crystal	theory	interface separation energy [J m⁻²]	d_min (film–substrate) [Å]	interface dipole Δ [eV]
Fd-3m Si(111) on R-3 BiI3(0001)	r²SCAN+rVV10	1.01	2.51	-0.756